Formula; Symmetry; Functional; Band gap pressure coefficient [meV/GPa]; Calculated derivative of the band gap with respect to ln V [eV]; Calculated dE_g^dir/d ln V [eV]; log-log slope of magnetic moment versus volume; Bulk modulus [GPa]
V3Si2O8; Pc; r2SCAN+U; -5.9; 1.08; 1.20; 0.27; 185